| Crystal | Symmetry | Theory | Result |
|---|---|---|---|
| Pu3SnC | Pm-3m | DFT-r2SCAN | absorptive part of the interband relative permittivity at 0.5 eV 10; absorptive part of the interband relative permittivity at 0.75 eV 18; absorptive part of the interband relative permittivity at 1 eV 24; absorptive part of the interband relative permittivity at 1.25 eV 21; absorptive part of the interband relative permittivity at 1.5 eV 16; absorptive part of the interband relative permittivity at 2 eV 19 |
| Sr2Mg5Zn5 | Pmmm | DFT-r2SCAN | absorptive part of the interband relative permittivity at 3 eV 8.8; absorptive part of the interband relative permittivity at 5 eV 2.3 |